crystal  symmetry  case  functional  magnetic-ion contribution to the states at the poorer edge of the DMFT gap (0 if there is no gap or a wide band sets it) [%]
AlVBO4  P4_122, tetragonal  -  PBEsol+DMFT at 600 K  83
MnGa4  Pnnm, orthorhombic  double counting: following, bands: pbesol, kelvin: 600  PBEsol+DMFT at 600 K  0.00